{"compound": "orthorhombic ScAu3 intermetallic", "space_group": "Pmmn", "method": "DFT-r2SCAN", "percent a-axis strain at 1% volumetric strain": 0.31, "Δb/b (%) per 1% ΔV/V": 0.49, "percentage change in lattice constant c for a volume change of 1%": 0.21}